Computed values

According to r2SCAN, TiV<sub>2</sub>Ru (F-43m) has a volume of 14.1 Å³ per atom. According to rev-vdW-DF2, Ir<sub>2</sub>PbGe (P-6m2) has a volume of 19.4 Å³ per atom. According to r²SCAN+rVV10, Na5TaWSe8 (C2) has a volume of 27.6 Å³ per atom. At the OFR2 level, MgTiRuIr (F-43m) (+2% biaxial strain in the (111) plane) shows a volume of 14.7 Å³ per atom. At the r2SCAN level, TaNb<sub>2</sub>Sn (Cmcm) shows a volume of 18.7 Å³ per atom. At the r2SCAN level, TaVCo (Amm2) shows a volume of 13.7 Å³ per atom. According to r²SCAN+rVV10, ordered KCdWTe<sub>2</sub>Br<sub>1.5</sub>Cl<sub>1.5</sub> (P-3) has a volume of 28.5 Å³ per atom. At the PET-OMat-S (machine-learned potential) level, CoNi<sub>3</sub>Ge<sub>2</sub> (P4mm) shows a volume of 12.3 Å³ per atom.